formula & space group & functional & energy of mixing ΔE_mix (reference states: LiIn5S4Se4 and LiAl5S4Se4, both in space group P-42m) [meV/atom] \\
\hline
LiAl4InS4Se4 & P-42m, tetragonal & r²SCAN & -9.124 \\